Calculated properties

We ran PBEsol+DMFT on TaNiGe [#189] and found that its Sommerfeld coefficient is 5.286 mJ/(mol K²). When NiSb3 (Ni → Zn substitution at 1 of 8 Ni sites) is calculated with r2SCAN, the relative formation volume is -6.47 %, the formation enthalpy is -0.0979 eV/atom and the energy above competing phases is 0.034 eV/atom. When Ni6Al [#148] is calculated with PBEsol+DMFT, the Sommerfeld coefficient is 51.639 mJ/(mol K²). When La2Au3Ge5 [#72] is calculated with r2SCAN, the convex hull distance ΔE_hull is 66 meV per atom, the cohesive energy (E_coh) is 4.30 eV atom⁻¹, the density of states at the Fermi level is 0.29 per eV per atom, the bare linear specific-heat coefficient γb is 6.9 mJ/(mol K²), the crystallographic density Dx is 9.62 g cm⁻³ and the ΔHf (incl. SOC) is -0.568 eV atom⁻¹. We ran PBEsol+DMFT on Ru2B3 [P63/mmc] (at 15 GPa) and found that its Sommerfeld coefficient is 2.315 mJ/(mol K²). We ran PBEsol, harmonic on CrTiN2 [#166] and found that its PBEsol first phonon gap edge ratio (upper/lower, 1 if gapless) is 1.21, its PBEsol zero-point energy is 70.8 meV per atom, its vibrational contribution to the entropy at T = 298 K from DFT-PBEsol is 66.0 J/(mol K) and its ρc_v (PBEsol, harmonic, 298 K) is 3.49 MJ/(m³·K). When siegenite (Ni2CoS4) is calculated with r2SCAN, the isochoric molar heat capacity at 50 K is 20.3 J/(mol K), the isochoric molar heat capacity at 100 K is 72.8 J/(mol K), the isochoric molar heat capacity at 200 K is 133.7 J/(mol K), the isochoric molar heat capacity at 298 K is 154.0 J/(mol K), the isochoric molar heat capacity at 600 K is 169.4 J/(mol K) and the isochoric molar heat capacity at 1000 K is 172.9 J/(mol K). We ran r2SCAN+rVV10 on Y2ScIn3Se6 [#12] and found that its phonon entropy at 50 K is 100 J/(mol K), its phonon entropy at 100 K is 232 J/(mol K), its phonon entropy at 200 K is 413 J/(mol K), its phonon entropy at 298 K is 527 J/(mol K), its phonon entropy at 600 K is 732 J/(mol K) and its phonon entropy at 1000 K is 884 J/(mol K). We ran r2SCAN on YSc2Zn2 [#63] and found that its convex hull distance ΔE_hull is 43 meV per atom, its cohesive energy (E_coh) is 3.31 eV atom⁻¹, its density of states at the Fermi level is 0.96 per eV per atom, its bare linear specific-heat coefficient γb is 11.30 mJ/(mol K²) and its crystallographic density Dx is 4.81 g cm⁻³. When Sc6CS5 [#12] is calculated with r2SCAN, the convex hull distance ΔE_hull is 0.0 meV per atom, the cohesive energy (E_coh) is 5.84 eV atom⁻¹, the density of states at the Fermi level is 0.41 per eV per atom, the bare linear specific-heat coefficient γb is 11.6 mJ/(mol K²) and the crystallographic density Dx is 3.60 g cm⁻³. We ran r2SCAN on ZrTi4N6 [Cmcm] and found that its convex hull distance ΔE_hull is 0.0 meV per atom, its cohesive energy (E_coh) is 6.66 eV atom⁻¹, its density of states at the Fermi level is 0.35 per eV per atom, its bare linear specific-heat coefficient γb is 9.0 mJ/(mol K²) and its crystallographic density Dx is 5.48 g cm⁻³. When ordered Bi2Se2.5S0.5 [#12] (temperature: 300) is calculated with PET-MAD, anharmonic (SCPH), at 300 K, on a structure that the potential relaxed and DFT didn't, the SCPH atomic volume at 300 K using a machine learning interatomic potential is 30.87 Å^3/atom and the SCPH vibrational entropy S_vib at 300 K (MLIP) is 236.5 J/(mol K). We ran r2SCAN on Ba5Ga2Ge [#140] and found that its convex hull distance ΔE_hull is 32 meV per atom, its cohesive energy (E_coh) is 2.93 eV atom⁻¹, its density of states at the Fermi level is 0.47 per eV per atom, its bare linear specific-heat coefficient γb is 8.88 mJ/(mol K²) and its crystallographic density Dx is 4.77 g cm⁻³. We ran r2SCAN+U on ZnAlCrO4 [#74] and found that its isochoric molar heat capacity at 50 K is 8.4 J/(mol K), its isochoric molar heat capacity at 100 K is 33.6 J/(mol K), its isochoric molar heat capacity at 200 K is 87.5 J/(mol K), its isochoric molar heat capacity at 298 K is 121.8 J/(mol K), its isochoric molar heat capacity at 600 K is 158.2 J/(mol K) and its isochoric molar heat capacity at 1000 K is 168.7 J/(mol K). When Ti5Si3B [#193] is calculated with r2SCAN, the convex hull distance ΔE_hull is 33 meV per atom, the cohesive energy (E_coh) is 5.67 eV atom⁻¹, the density of states at the Fermi level is 0.70 per eV per atom, the bare linear specific-heat coefficient γb is 14.94 mJ/(mol K²) and the crystallographic density Dx is 4.43 g cm⁻³. We ran PBEsol+DMFT on VW3Se5Te3 [#156] and found that its Sommerfeld coefficient is 26.82 mJ/(mol K²). When CaLu2O4 [#62] is calculated with r2SCAN, the isochoric molar heat capacity at 50 K is 26.6 J/(mol K), the isochoric molar heat capacity at 100 K is 67.2 J/(mol K), the isochoric molar heat capacity at 200 K is 119.7 J/(mol K), the isochoric molar heat capacity at 298 K is 144.2 J/(mol K), the isochoric molar heat capacity at 600 K is 165.9 J/(mol K) and the isochoric molar heat capacity at 1000 K is 171.5 J/(mol K). We ran r2SCAN on NbPd2Al3 [#123] and found that its convex hull distance ΔE_hull is 62 meV per atom, its cohesive energy (E_coh) is 4.96 eV atom⁻¹, its density of states at the Fermi level is 0.28 per eV per atom, its bare linear specific-heat coefficient γb is 4.02 mJ/(mol K²) and its crystallographic density Dx is 7.13 g cm⁻³. When RuPt2 [P-3m1] is calculated with PBEsol, the S_298.15 is 110.25 J/(mol K). We ran r2SCAN on ZrTiZnN [#63] and found that its convex hull distance ΔE_hull is 0.0 meV per atom, its cohesive energy (E_coh) is 5.37 eV atom⁻¹, its density of states at the Fermi level is 0.50 per eV per atom, its bare linear specific-heat coefficient γb is 4.76 mJ/(mol K²) and its crystallographic density Dx is 6.51 g cm⁻³. When La3ZnSn2 [#62] is calculated with r2SCAN+rVV10, harmonic, the upper limit of the r2SCAN phonon spectrum is 177 1/cm, the r2SCAN vibrational entropy at 298 K is 268.2 J/(mol K), the wavenumber of the largest imaginary mode at the r²SCAN level (written as negative, 0 if absent) is 0 1/cm, the r2SCAN+vdW rms vibrational amplitude of Zn per Cartesian direction at 0 K is 0.0499 Å, the centroid of the Zn-projected phonon DOS calculated with r2SCAN is 126 1/cm and the average force constant of the Zn atoms from the r2SCAN meta-GGA is 70 N/m. When Sr6ScAl(BO3)6 [#148] is calculated with r2SCAN, harmonic, at constant volume, the harmonic vibrational heat capacity at 298 K calculated with r2SCAN is 531 J/(mol K). When SrMg4Ge3 [P4/mmm] is calculated with r2SCAN, the lowest optical-branch frequency at the BZ center (negative for an imaginary mode) is 64.23 1/cm, the linear CTE α_avg (300 K) is 15.12 10⁻⁶/K, the macroscopic Grüneisen parameter at 300 K is 1.420, the constant-pressure heat capacity at 300 K is 190.56 J/(mol K) and the S_298.15 is 258.48 J/(mol K). We ran PBEsol+DMFT on V3FeN [#63] and found that its Sommerfeld coefficient is 16.155 mJ/(mol K²).